Simulation summary

At the r2SCAN level, LaFeGa5 (space group P4/mmm, #123) (remark: not the ground state; doubtful) shows a lowest zone-centre optic mode frequency (negative when imaginary) of 30.35 1/cm.